Computed values

Li3TaO4 (Pmn21) was studied in PBEsol, where its unit cell volume (16 atoms) equals 178.0 Å³ and its volume per atom equals 11.13 Å³.